Calculated properties

| crystal | space group | case | method | remark | result |
|---|---|---|---|---|---|
| Ge0.3P0.1Se0.6 glass | - | - | r2SCAN+rVV10 | a learned potential made the glass; this method failed its lab check; its conductivities tend to be low | κAF at 600 K 0.158 W/mK |
| C8H9F8N4NiP | P4/nmm | - | r2SCAN+rVV10 | - | avg. Bader charge (Ni) 1.34 e; avg. Bader charge (C) 0.58 e; avg. Bader charge (P) 3.99 e; avg. Bader charge (N) -1.30 e; avg. Bader charge (H) 0.20 e; avg. Bader charge (F) -0.82 e |
| ε-Ag2V4O11 | C2/m | electrons | HSE06+SOC | - | Seebeck coefficient S at T = 900 K and doping concentration 1e+18 cm⁻³ -718 uV/K; Seebeck coefficient S at T = 900 K and doping concentration 1e+19 cm⁻³ -520 uV/K; Seebeck coefficient S at T = 900 K and doping concentration 1e+20 cm⁻³ -321 uV/K; Seebeck coefficient S at T = 900 K and doping concentration 1e+21 cm⁻³ -119 uV/K |
| O4 P1 Tm1 | I41/amd | - | DFT-HSE06 | 4f levels left out | calculated minimum vertical gap between the valence and conduction bands 8.13 eV |
| Au2 Ca1 Sc1 Si2 | P-6m2 | - | DFT-r2SCAN | - | reflectance dip wavelength 670 nm; reflectance at the dip minimum 38 % |
| Hf2GaSb3 | P-4m2 | - | DFT-HSE06 | - | lowest optical-branch frequency at the BZ center (negative for an imaginary mode) 78.82 cm^-1 |
| Mo1 O6 Pb3 | C2/m | under biaxial strain of -3% in the (001) plane, other dimensions fixed | DFT-HSE06 | - | photon energy at which the absorption coefficient reaches 10 μm⁻¹ 2.949 eV; reflectance at 589 nm 22.78 %; refractive index at 589 nm 2.826; 589 nm extinction coefficient 0.006; refractive index at 193 nm 2.049; 193 nm extinction coefficient 1.341 |
| F6 Si1 Sn1 | C2/c | - | DFT-HSE06 | - | ε∞ 2.48; n 1.58; birefringence 0.029; normal-incidence reflectance below the band gap 0.050; electronic polarizability 8.07 Å³ per formula unit |
| Ag3 Al4 Au1 Sr2 | C222 | Sn_Al center (site 2 of 3), sublattice concentration 1/12 | DFT-PBEsol | - | DOS within ~0.4 eV of EF 0.456 states/eV per atom |
| Chevrel-phase MnMo6Se8 | - | - | DFT-r2SCAN | - | PDOS(EF) of manganese 3d orbitals per eV per atom of Mn 0.091; PDOS(EF) of molybdenum 4d orbitals per eV per atom of Mo 0.60; PDOS(EF) of selenium 4p orbitals per eV per atom of Se 0.24 |
| Ba6 Se1 Te5 | C2/m | - | r2SCAN+rVV10 | - | vibrational Helmholtz energy A_vib at 50 K 14 meV/atom; vibrational Helmholtz energy A_vib at 100 K 5 meV/atom; vibrational Helmholtz energy A_vib at 200 K -28 meV/atom; vibrational Helmholtz energy A_vib at 298 K -73 meV/atom; vibrational Helmholtz energy A_vib at 600 K -257 meV/atom; vibrational Helmholtz energy A_vib at 1000 K -561 meV/atom |
| N3 Ru1 Sr1 | P2/m | - | DFT-r2SCAN | - | DOS at the Fermi level 0.34 per eV per atom |